Q: What does DFT-r2SCAN give for GaIr₂Sc [#123]?
A: The elastic tensor component C11 is 297 GPa, the elastic tensor component C12 is 155 GPa, the elastic tensor component C13 is 184 GPa, the elastic tensor component C33 is 236 GPa, the elastic tensor component C44 is 94.1 GPa and the elastic tensor component C66 is 135 GPa.

Q: What does r2SCAN+U give for AgCuCrF6 [C2/c]?
A: The elastic tensor component C11 is 92.7 GPa, the elastic tensor component C12 is 56.5 GPa, the elastic tensor component C13 is 35.7 GPa, the elastic tensor component C22 is 109 GPa, the elastic tensor component C23 is 40.6 GPa and the elastic tensor component C33 is 46.2 GPa.

Q: What does r2SCAN+rVV10 give for C₉H₁₆B₉CoP₂ [#2]?
A: The elastic tensor component C11 is 18.3 GPa, the elastic tensor component C12 is 6.9 GPa, the elastic tensor component C13 is 6.3 GPa, the elastic tensor component C22 is 23.8 GPa, the elastic tensor component C23 is 7.8 GPa and the elastic tensor component C33 is 19.2 GPa.

Task: estimate the DFT-r2SCAN result for ZnAu₆Ge₂ [#12].
Answer: elastic tensor component C46 -9.7 GPa

Task: estimate the DFT-r2SCAN result for Al₅Ni₂Sc [#139].
Answer: elastic tensor component C11 219 GPa, elastic tensor component C12 50.9 GPa, elastic tensor component C13 77.0 GPa, elastic tensor component C33 199 GPa, elastic tensor component C44 93.7 GPa and elastic tensor component C66 85.1 GPa

Q: What does DFT-r2SCAN give for Cu₂Pd₂Ni [#12]?
A: The elastic tensor component C46 is -10.4 GPa.

Q: What does DFT-r2SCAN give for Ca₅Si₂As₆ [#55]?
A: The elastic tensor component C11 is 87.9 GPa, the elastic tensor component C12 is 45.1 GPa, the elastic tensor component C13 is 21.7 GPa, the elastic tensor component C22 is 80.6 GPa, the elastic tensor component C23 is 25.8 GPa and the elastic tensor component C33 is 119 GPa.

Task: estimate the DFT-r2SCAN result for Ba₂CuAs₂O₈ [#12].
Answer: elastic tensor component C46 2.5 GPa

Q: What does DFT-r2SCAN give for PtRh₅Hf₄ [#12]?
A: The elastic tensor component C11 is 303 GPa, the elastic tensor component C12 is 158 GPa, the elastic tensor component C13 is 146 GPa, the elastic tensor component C22 is 291 GPa, the elastic tensor component C23 is 177 GPa and the elastic tensor component C33 is 313 GPa.

Q: What does DFT-r2SCAN give for Sr2Ca3Zn4 [P21/c]?
A: The elastic tensor component C44 is 12.9 GPa, the elastic tensor component C55 is 9.6 GPa, the elastic tensor component C66 is 17.0 GPa, the elastic tensor component C15 is -5.1 GPa, the elastic tensor component C25 is -0.1 GPa and the elastic tensor component C35 is -2.4 GPa.

Q: What does r2SCAN+rVV10 give for C8H16N2O2 [P21/c]?
A: The elastic tensor component C44 is 9.3 GPa, the elastic tensor component C55 is 4.8 GPa, the elastic tensor component C66 is 3.6 GPa, the elastic tensor component C15 is 0.4 GPa, the elastic tensor component C25 is -1.6 GPa and the elastic tensor component C35 is 1.2 GPa.

Task: estimate the r2SCAN+rVV10 result for C₅H₁₀Cl₃MoO₂ [#2].
Answer: elastic tensor component C11 18.6 GPa, elastic tensor component C12 5.4 GPa, elastic tensor component C13 6.3 GPa, elastic tensor component C22 25.7 GPa, elastic tensor component C23 10.7 GPa and elastic tensor component C33 17.4 GPa

Q: What does DFT-r2SCAN give for scheelite-type KIO₄?
A: The elastic tensor component C16 is -5.0 GPa.

Task: estimate the r2SCAN+U result for TiVO4 [P21/c].
Answer: elastic tensor component C44 168 GPa, elastic tensor component C55 105 GPa, elastic tensor component C66 210 GPa, elastic tensor component C15 37.8 GPa, elastic tensor component C25 -13.1 GPa and elastic tensor component C35 9.5 GPa

Task: estimate the r2SCAN+U result for FeSrSbO₅ [#15] (remark: elastically unstable).
Answer: elastic tensor component C44 14.1 GPa, elastic tensor component C55 74.5 GPa, elastic tensor component C66 33.4 GPa, elastic tensor component C15 58.0 GPa, elastic tensor component C25 11.1 GPa and elastic tensor component C35 -7.1 GPa

Q: What does DFT-r2SCAN give for Sn₂Ir₃Mg₂ [#166]?
A: The elastic tensor component C11 is 278 GPa, the elastic tensor component C12 is 138 GPa, the elastic tensor component C13 is 75.2 GPa, the elastic tensor component C33 is 190 GPa, the elastic tensor component C44 is 51.7 GPa and the elastic tensor component C14 is 14.8 GPa.

Task: estimate the DFT-r2SCAN result for Sr2Ag2Al3 [C2/m].
Answer: elastic tensor component C46 1.4 GPa

Q: What does r2SCAN+U give for kukharenkoite-(Ce) (Ba₂CeC₃O₉F)?
A: The elastic tensor component C11 is 139 GPa, the elastic tensor component C12 is 36.0 GPa, the elastic tensor component C13 is 48.2 GPa, the elastic tensor component C22 is 145 GPa, the elastic tensor component C23 is 51.9 GPa and the elastic tensor component C33 is 98.8 GPa.

Q: What does DFT-r2SCAN give for AlNiY [#62]?
A: The elastic tensor component C11 is 141 GPa, the elastic tensor component C12 is 66.2 GPa, the elastic tensor component C13 is 79.8 GPa, the elastic tensor component C22 is 161 GPa, the elastic tensor component C23 is 82.2 GPa and the elastic tensor component C33 is 136 GPa.

Task: estimate the r2SCAN+rVV10 result for Cu(C4H4N2)(SCN) [P21].
Answer: elastic tensor component C46 -2.8 GPa

Task: estimate the DFT-r2SCAN result for MgAg2Sb [P4/mmm].
Answer: elastic tensor component C11 119 GPa, elastic tensor component C12 55.7 GPa, elastic tensor component C13 51.8 GPa, elastic tensor component C33 107 GPa, elastic tensor component C44 15.1 GPa and elastic tensor component C66 27.0 GPa

Q: What does DFT-r2SCAN give for HfTiFe2 [P4/mmm]?
A: The elastic tensor component C11 is 387 GPa, the elastic tensor component C12 is 87.0 GPa, the elastic tensor component C13 is 95.9 GPa, the elastic tensor component C33 is 391 GPa, the elastic tensor component C44 is 84.3 GPa and the elastic tensor component C66 is 84.8 GPa.

Q: What does DFT-r2SCAN give for Al₂MgSc₃ [#123]?
A: The elastic tensor component C11 is 91.8 GPa, the elastic tensor component C12 is 57.1 GPa, the elastic tensor component C13 is 60.7 GPa, the elastic tensor component C33 is 84.3 GPa, the elastic tensor component C44 is 84.7 GPa and the elastic tensor component C66 is 76.0 GPa.

Task: estimate the DFT-r2SCAN result for ScGaAl2 [P4/mmm].
Answer: elastic tensor component C11 196 GPa, elastic tensor component C12 48.0 GPa, elastic tensor component C13 38.4 GPa, elastic tensor component C33 186 GPa, elastic tensor component C44 71.9 GPa and elastic tensor component C66 70.8 GPa

Q: What does r2SCAN+rVV10 give for (NH4)2PaF7 [P21/c]?
A: The elastic tensor component C44 is 11.8 GPa, the elastic tensor component C55 is 12.6 GPa, the elastic tensor component C66 is 10.2 GPa, the elastic tensor component C15 is 2.7 GPa, the elastic tensor component C25 is 3.1 GPa and the elastic tensor component C35 is 6.5 GPa.

Q: What does DFT-r2SCAN give for Zn₃Pt₂Pd₃ [#71]?
A: The elastic tensor component C11 is 192 GPa, the elastic tensor component C12 is 165 GPa, the elastic tensor component C13 is 173 GPa, the elastic tensor component C22 is 245 GPa, the elastic tensor component C23 is 140 GPa and the elastic tensor component C33 is 221 GPa.

Q: What does DFT-r2SCAN give for ZnCoLa [#12]?
A: The elastic tensor component C46 is 12.3 GPa.

Task: estimate the r2SCAN+U result for SrFe₂P₄O₁₄ [#2].
Answer: elastic tensor component C44 55.2 GPa, elastic tensor component C55 57.8 GPa, elastic tensor component C66 33.4 GPa, elastic tensor component C14 3.1 GPa, elastic tensor component C15 -17.2 GPa and elastic tensor component C16 17.1 GPa

Q: What does DFT-r2SCAN give for Zr₃HfSr₄O₁₂ [#2]?
A: The elastic tensor component C44 is 95.3 GPa, the elastic tensor component C55 is 89.2 GPa, the elastic tensor component C66 is 95.3 GPa, the elastic tensor component C14 is 0.1 GPa, the elastic tensor component C15 is -0.2 GPa and the elastic tensor component C16 is 0.0 GPa.

Task: estimate the DFT-r2SCAN result for CrCoRh2 [I4/mmm].
Answer: elastic tensor component C11 291 GPa, elastic tensor component C12 121 GPa, elastic tensor component C13 157 GPa, elastic tensor component C33 290 GPa, elastic tensor component C44 157 GPa and elastic tensor component C66 141 GPa

Q: What does DFT-r2SCAN give for Mg3Si2As4 [C2/c]?
A: The elastic tensor component C46 is -2.5 GPa.

Q: What does r2SCAN+rVV10 give for Bi₂La₄N₂Se [#12]?
A: The elastic tensor component C11 is 60.1 GPa, the elastic tensor component C12 is 27.0 GPa, the elastic tensor component C13 is 16.0 GPa, the elastic tensor component C22 is 79.5 GPa, the elastic tensor component C23 is 50.3 GPa and the elastic tensor component C33 is 77.1 GPa.